DFT results

Within r2SCAN with HSE06 band edges, Sr on Mg's site in Sr2MgMoO6 (space group I4/m) is found to have a unpaired electrons (charge +4) of 0.00, a unpaired electrons (charge +1) of 1 and a unpaired electrons (charge 0) of 0.00. An Y vacancy defect in AlSr2Te5Y (space group Cmc2_1) was studied in r2SCAN+rVV10 with HSE06 band edges (remark: further charges may be stable), where its unpaired electrons (charge +1) equals 0.00, its unpaired electrons (charge -1) equals 0.00, its unpaired electrons (charge -2) equals 1 and its unpaired electrons (charge -3) equals 0.00. A N dopant on an O site in C16H13ClO2S (space group P-1) (2i site at (0.16, 0.33, 0.49)) was studied in r2SCAN+rVV10 with HSE06 band edges (remark: further charges may be stable), where its unpaired electrons (charge 0) equals 1 and its unpaired electrons (charge -1) equals 0.00. Within r2SCAN with HSE06 band edges, a N dopant on an O site in O2RbTm (space group R-3m) is found to have a unpaired electrons (charge +2) of 1, a unpaired electrons (charge +1) of 2, a unpaired electrons (charge 0) of 1 and a unpaired electrons (charge -1) of 0.00. Mo in an interstitial position in 4H-silicon carbide was studied in r2SCAN with HSE06 band edges, where its unpaired electrons (charge +4) equals 0.00, its unpaired electrons (charge +3) equals 1, its unpaired electrons (charge +1) equals 1 and its unpaired electrons (charge 0) equals 0.00. A S dopant on a Cl site in Cl19LiNb6 (space group Pmma) (4j site at (0.15, 0.5, 0.93)) was studied in r2SCAN+rVV10 with HSE06 band edges, where its unpaired electrons (charge +1) equals 0.00, its unpaired electrons (charge 0) equals 1 and its unpaired electrons (charge -1) equals 0.00. Within r2SCAN with HSE06 band edges, a Ta vacancy defect in GeO6Ta2 (space group Cc) (4a site at (0.16, 0.25, 0.37)) is found to have a unpaired electrons (charge +1) of 0.00, a unpaired electrons (charge 0) of 1, a unpaired electrons (charge -1) of 0.00, a unpaired electrons (charge -3) of 0.00 and a unpaired electrons (charge -5) of 0.00. Within r2SCAN with HSE06 band edges, antisite N on the Al sublattice in AlGaN2 (space group Pmc2_1) is found to have a unpaired electrons (charge +2) of 0.00, a unpaired electrons (charge +1) of 1, a unpaired electrons (charge 0) of 0.00, a unpaired electrons (charge -1) of 1 and a unpaired electrons (charge -2) of 0.00. A Se interstitial in In2Mg2Se5 (space group P-3m1) was studied in r2SCAN+rVV10 with HSE06 band edges, where its unpaired electrons (charge +2) equals 0.00, its unpaired electrons (charge +1) equals 1 and its unpaired electrons (charge 0) equals 0.00. A N dopant on an O site in GeO4Sn (space group I4_1md) (site 8b, x/a = 0, y/b = 0.19, z/c = 0.73) was studied in r2SCAN with HSE06 band edges, where its unpaired electrons (charge +1) equals 0.00, its unpaired electrons (charge 0) equals 1 and its unpaired electrons (charge -1) equals 0.00. Antisite Cu on the Sc sublattice in CuHfS4Sc (space group Imma) was studied in r2SCAN with HSE06 band edges (remark: further charges may be stable), where its unpaired electrons (charge -1) equals 1 and its unpaired electrons (charge -2) equals 0.00. Within r2SCAN with HSE06 band edges, a Sc vacancy defect in zircon-type scandium arsenate (space group I4_1/amd) (remark: further charges may be stable) is found to have a unpaired electrons (charge +1) of 0.00, a unpaired electrons (charge -1) of 0.00, a unpaired electrons (charge -2) of 1 and a unpaired electrons (charge -3) of 0.00.